DFT results

Formula & Symmetry & Method & Volume of the conventional unit cell [Å³] & Number of atoms in the cell \\
\hline
orthorhombic O$_4$SSn & Cmmm & PBEsol & 134.1 & 12 \\
orthorhombic iron disilicide & - & r²SCAN+rVV10 & 583.7 & 48 \\